Computed values

Cs4KF5 (space group I4/m) by r2SCAN → electron occupation of the 5p subshell per cesium atom 5.9, centre of gravity of the occupied Cs 5p states with respect to the top of the valence band -5.39 eV, electron occupation of the 3p subshell per potassium atom 6.0, centre of gravity of the occupied K 3p states with respect to the top of the valence band -10.43 eV, electron occupation of the 2p subshell per fluorine atom 5.8, centre of gravity of the occupied F 2p states with respect to the top of the valence band -0.51 eV
Au1 In4 La5 (space group P4/mmm, tetragonal) by r2SCAN → plasma frequency 3.31 eV, √⟨v_F²⟩ 4.20 ×10⁵ m/s, electrical resistivity times electron MFP 23.1 ×10⁻¹⁶ Ω m², degree of spin polarization of the current -7 %